r2SCAN+rVV10 gives Ba2InCrTe5 (space group Cmc21) a mean Bader charge (Ba) of 1.40 e, a mean Bader charge (In) of 0.78 e, a mean Bader charge (Cr) of 1.07 e and a mean Bader charge (Te) of -0.93 e.